At the PBEsol level, Al1 As1 Ga3 P1 Sb2 (space group Pm, monoclinic) (remark: doubtful: the gap is so narrow that the bands may be inverted) shows an electron band mass of 0.05 m_e.
At the r2SCAN+U level, C4 Fe2 Na6 O16 S1 (space group Fddd, orthorhombic) shows an electron band mass of 15.00 m_e.